Simulation summary

## Y3Ga5O12 garnet, Ga-on-Y antisite defect
hybrid DFT (HSE06) results
transition level above valence band (+2/+1): 0.57 eV
transition level below conduction band (+2/+1): 4.78 eV
transition level above valence band (+1/0): 0.68 eV
transition level below conduction band (+1/0): 4.67 eV
transition level above valence band (0/-2): 4.66 eV
transition level below conduction band (0/-2): 0.69 eV

## alpha-quartz SiO2 (P3221), As on Si's site next to a vacancy of O
DFT (r2SCAN) results
remark: at or just beyond a band edge in HSE06
transition level above valence band (-1/-2): 6.75 eV

## LiPrO2 (P21/c), Fe on Li's site
DD-RSH-CAM results
remark: further charges may be stable; 4f levels left out
transition level above valence band (0/-1): 5.78 eV
transition level below conduction band (0/-1): 0.45 eV

## Ba3Sn2P4 (P21/c), Sn vacancy, site 4e at 0.35 0.62 0.41
r²SCAN+rVV10 with HSE06 band edges results
remark: further charges may be stable
transition level above valence band (-3/-4): 1.33 eV
transition level below conduction band (-3/-4): 0.01 eV

## rhombohedral indium(III) sulfide (In2S3) (R-3c), native In interstitial
DD-RSH-CAM results
remark: further charges may be stable
transition level above valence band (+3/+2): 1.53 eV
transition level below conduction band (+3/+2): 0.04 eV
transition level above valence band (+2/+1): 1.55 eV
transition level below conduction band (+2/+1): 0.02 eV
transition level above valence band (+1/0): 1.57 eV
transition level below conduction band (+1/0): 0.00 eV

## orthorhombic ZnSr2O3 (Pnma), La substituting for Sr, Wyckoff position 4c at (0.09, 0.25, 0.22)
DD-RSH-CAM results
transition level above valence band (+1/0): 5.75 eV
transition level below conduction band (+1/0): 0.03 eV

## triclinic calcium magnesium pyrophosphate (CaMgP2O7) (P-1), F substituting for O, on the 2i (0.37, 0.1, 0.66) site
r²SCAN with HSE06 band edges results
transition level above valence band (+1/-1): 4.63 eV
transition level below conduction band (+1/-1): 2.59 eV

## tetragonal InZn2AgS4 (I-42m), Al substituting for Zn
r²SCAN with HSE06 band edges results
transition level above valence band (+1/0): 2.15 eV
transition level below conduction band (+1/0): 0.03 eV